Computed values

crystal; symmetry; case; theory; remark; result
junction between GaAs and ZnSe1−xTex (x = 0.25), strained to GaAs (110); -; -; HSE06 with spin–orbit coupling; this method failed a lab check: barrier for electrons; CBM of the second layer relative to the first layer 0.168 eV
orthorhombic VWIr2; #65; -; r2SCAN; -; "electron occupation of the 3d subshell per vanadium atom 3.8; occupied V 3d band centre relative to E_F -1.96 eV; electron occupation of the 5d subshell per tungsten atom 4.9; occupied W 5d band centre relative to E_F -3.24 eV; electron occupation of the 5d subshell per iridium atom 7.9; occupied Ir 5d band centre relative to E_F -3.56 eV"
tetragonal Tl5Hg2I4Br5; #140; -; r²SCAN+rVV10; -; "single-axis rms displacement u_rms (Tl, 0 K) 0.050 angstrom; single-axis rms displacement u_rms (Hg, 0 K) 0.048 angstrom; single-axis rms displacement u_rms (I, 0 K) 0.052 angstrom; single-axis rms displacement u_rms (Br, 0 K) 0.054 angstrom"
monoclinic KIn3Cl4; #13; -; r²SCAN+rVV10; -; "electron occupation of the 3p subshell per potassium atom 6.0; DOS-weighted average of E − E_VBM over occupied K 3p states -13.25 eV; electron occupation of the 5s subshell per indium atom 1.8; DOS-weighted average of E − E_VBM over occupied In 5s states -2.69 eV; electron occupation of the 5p subshell per indium atom 0.9; electron occupation of the 3p subshell per chlorine atom 5.5"
C14H10Br2CuN4; P21/c; -; r²SCAN+rVV10; -; "magnitude of C_Q(Br) 195 MHz; position of the highest-frequency peak in the bromine NQR spectrum 99.3 MHz"
CoGaAlO4; P41; at 600 K; r²SCAN+U; -; "median MFP of heat-carrying phonons 110 nm; median group speed of heat-conducting phonon modes 4.5 km/s; median phonon scattering time for heat-carrying modes 17 ps"
HfO2; Pca21; Sc on Hf's site next to Sc on Hf's site; PBE0; -; "E_b (Sc_Hf× + Sc_Hf× -> (Sc_Hf–Sc_Hf)×, positive if bound) 1.04 eV; E_b (Sc_Hf′ + Sc_Hf′ -> (Sc_Hf–Sc_Hf)′′, positive if bound) -0.16 eV"
cubic CaZn3Sn4O12; #204; -; r2SCAN; -; "energy above hull (E_hull) 73 meV per atom; cohesive energy 4.56 eV per atom; D_calc 6.52 g/cc; spin-orbit-corrected formation energy per atom -1.879 eV per atom"